r2SCAN+rVV10 run on AgAl5Se8 in P-42m, tetragonal finished: isochoric heat capacity (50 K) = 105 J/(mol K), isochoric heat capacity (100 K) = 197 J/(mol K), isochoric heat capacity (200 K) = 284 J/(mol K), isochoric heat capacity (298 K) = 316 J/(mol K), isochoric heat capacity (600 K) = 340 J/(mol K), isochoric heat capacity (1000 K) = 346 J/(mol K)
r2SCAN run on Li2SnS3 in C2/c, monoclinic finished: isochoric heat capacity (50 K) = 27.6 J/(mol K), isochoric heat capacity (100 K) = 77.4 J/(mol K), isochoric heat capacity (200 K) = 123.0 J/(mol K), isochoric heat capacity (298 K) = 136.2 J/(mol K), isochoric heat capacity (600 K) = 146.4 J/(mol K), isochoric heat capacity (1000 K) = 148.2 J/(mol K)